formula; space group; theory; result
ZrSnC₂; P4̄m2; PET-OMAD-S (machine-learned potential); "unit-cell volume (Z = 1) 64.67 Å³; volume per atom 16.17 Å³"
FeNi₄P; C2/m; r2SCAN meta-GGA; "unit-cell volume (12 atoms) 128.0 Å³; volume per atom 10.67 Å³"
Tc₇Ni; P3̄m1; r2SCAN meta-GGA; unit-cell volume (Z = 2) 220.0 Å³
MnPS3; C2/m; r2SCAN0; unit-cell volume (Z = 4) 435.2 Å³